Calculated properties

[r²SCAN] magnesium molybdenum nitride Mg3MoN3 (Cmcm, No. 63): vibrational entropy S_vib at T = 50 K = 4.2 J/(mol K), vibrational entropy S_vib at T = 100 K = 21.7 J/(mol K), vibrational entropy S_vib at T = 200 K = 74.2 J/(mol K), vibrational entropy S_vib at T = 298 K = 121.8 J/(mol K), vibrational entropy S_vib at T = 600 K = 226.8 J/(mol K), vibrational entropy S_vib at T = 1000 K = 312.2 J/(mol K)
[r2SCAN+rVV10] C8H12Br4 (P21/c, No. 14): vibrational entropy S_vib at T = 50 K = 67 J/(mol K), vibrational entropy S_vib at T = 100 K = 139 J/(mol K), vibrational entropy S_vib at T = 200 K = 242 J/(mol K), vibrational entropy S_vib at T = 298 K = 324 J/(mol K), vibrational entropy S_vib at T = 600 K = 533 J/(mol K), vibrational entropy S_vib at T = 1000 K = 746 J/(mol K)
[r²SCAN] KF (Pm-3m): vibrational entropy S_vib at T = 50 K = 5.6 J/(mol K), vibrational entropy S_vib at T = 100 K = 21.2 J/(mol K), vibrational entropy S_vib at T = 200 K = 48.0 J/(mol K), vibrational entropy S_vib at T = 298 K = 66.4 J/(mol K), vibrational entropy S_vib at T = 600 K = 100.2 J/(mol K), vibrational entropy S_vib at T = 1000 K = 125.4 J/(mol K) [experimental value: KF (Fm-3m): standard entropy 66.6 J/(mol K) (298 K)]
[r²SCAN] dysprosium gold antimonide Dy3Au3Sb4 (I-43d, No. 220): vibrational entropy S_vib at T = 50 K = 79 J/(mol K), vibrational entropy S_vib at T = 100 K = 199 J/(mol K), vibrational entropy S_vib at T = 200 K = 354 J/(mol K), vibrational entropy S_vib at T = 298 K = 450 J/(mol K), vibrational entropy S_vib at T = 600 K = 623 J/(mol K), vibrational entropy S_vib at T = 1000 K = 750 J/(mol K)